According to rev-vdW-DF2, In2SeS [#187] has a unit cell volume of 227.1 Å³, a number of formula units Z of 2 and a volume per atom of 28.39 Å³.

According to vdW-DF-C09, PtTa2S4Se2 [#12] has a volume of the conventional unit cell of 348.3 Å³, a number of formula units Z of 2 and a volume per atom of 19.35 Å³.

At the r2SCAN+rVV10 level, ZnGe2P2 [P-3m1] shows a unit-cell volume (Z = 1) of 90.10 Å³.

According to EAM (force field), Pd4AgAu3 [#166] has a volume of the unit cell (hexagonal axes, 24 atoms) of 378.5 Å³.

According to r2SCAN+rVV10, CaLa4Y3Se8 [#166] has a unit cell volume (hexagonal axes) of 1248 Å³, a number of atoms in the cell of 48 and a volume per atom of 25.99 Å³.

According to PBEsol, Mo4Cr3WMn4Al4 [#215] has a unit-cell volume (16 atoms) of 210.1 Å³ and a volume per atom of 13.13 Å³.

At the PET-OMat-S (machine-learned potential) level, CdCu4In [#216] shows a cell volume V of 359.0 Å³, a number of formula units Z of 4 and a volume per atom of 14.96 Å³.

According to LDA, padmaite (PdBiSe) has a cell volume (Z = 4) of 258.3 Å³.

At the rigid-ion Morse (force field) level, ordered Sn0.75Ge0.25O2 [#71] shows a unit-cell volume (24 atoms) of 271.4 Å³.

At the r2SCAN level, K2Al2As2O7 [#164] shows a volume of the conventional unit cell (13 atoms) of 211.4 Å³.

At the PBEsol level, IrCu4Al2 [R-3m] shows a conventional cell volume (hexagonal axes) of 270.1 Å³ and a number of atoms in the cell of 21.

According to r2SCAN+rVV10, SrAgZn [#129] has a cell volume V of 151.8 Å³ and a number of atoms in the cell of 6.

At the r2SCAN level, Sr3PdAl3Si2 [#189] shows a volume of the conventional unit cell (Z = 1) of 203.6 Å³ and a volume per atom of 22.62 Å³.

At the r2SCAN+rVV10 level, KSiIO6 [P312] shows a volume of the unit cell of 123.0 Å³, a number of formula units Z of 1 and a volume per atom of 13.67 Å³.

According to r2SCAN, LiAgMgI4 [I-4] has a cell volume of 520.0 Å³ and a number of atoms in the cell of 14.

At the r2SCAN+D3(BJ) level, K4In4AsP3 [#1] shows a volume of the conventional unit cell (12 atoms) of 347.5 Å³ and a volume per atom of 28.96 Å³.

According to HSE06, FeCoPd2P2 [#115] has a cell volume V of 73.53 Å³ and a number of atoms in the cell of 6.

According to PBE, Ni4TiSi3 [#146] has a volume of the conventional unit cell (hexagonal axes) of 290.7 Å³ and a number of formula units Z of 3.

According to r2SCAN, WCo4Cu [#216] (remark: doubtful: a missing or small moment may come from starting with too little spin, or none) has a unit cell volume of 268.9 Å³ and a number of atoms in the cell of 24.

According to WC, Ni4InBi [#216] has a unit-cell volume (24 atoms) of 344.1 Å³.

According to PBE, L11 PtCu [#166] has a cell volume V (hexagonal axes) of 84.27 Å³, a number of atoms in the cell of 6 and a volume per atom of 14.05 Å³.

At the PBEsol level, TiAlN [#119] shows a unit cell volume (12 atoms) of 140.1 Å³.

According to r2SCAN+rVV10, Cs3Pm2TbSe6 [#12] has a conventional cell volume of 795.6 Å³ and a number of atoms in the cell of 24.

According to r2SCAN, CuBeAlWN4 [#82] has a unit cell volume of 166.1 Å³, a number of formula units Z of 2 and a volume per atom of 10.38 Å³.

According to PBEsol, AlB2-type hafnium diboride has a unit-cell volume (Z = 1) of 29.20 Å³.

At the r2SCAN level, Mo2RuCu [#225] shows a cell volume V of 228.9 Å³ and a number of atoms in the cell of 16.

At the PBEsol level, CoCu [Amm2] shows a unit cell volume of 130.3 Å³ and a number of formula units Z of 6.

At the r2SCAN level, SrZrSe3 [Pnma] shows a conventional cell volume of 525.4 Å³, a number of atoms in the cell of 20 and a volume per atom of 26.27 Å³.

At the r2SCAN+U level, MnPtSnO6 [#102] shows a unit cell volume (18 atoms) of 193.7 Å³.

At the r2SCAN level, AgAs2O6 [#12] shows a conventional cell volume of 197.8 Å³, a number of formula units Z of 2 and a volume per atom of 10.99 Å³.

According to r2SCAN, ZrTiPdPtSi2 [#24] has a unit cell volume of 427.1 Å³, a number of atoms in the cell of 24 and a volume per atom of 17.80 Å³.

At the PBE level, Ag5CuSn2 [#71] shows a cell volume of 321.0 Å³ and a number of formula units Z of 2.